Simulation summary

crystal, symmetry, functional, result
KAgSc2Br8, "P2/m, no. 10", hybrid DFT (HSE06), theoretical lowest direct bandgap 3.30 eV; theoretical band gap including spin-orbit coupling 3.15 eV
alpha-rubidium azide, -, DFT (r2SCAN), one-dimensional r.m.s. amplitude of vibration of rubidium atoms at 0 K 0.055 angstrom; one-dimensional r.m.s. amplitude of vibration of nitrogen atoms at 0 K 0.080 angstrom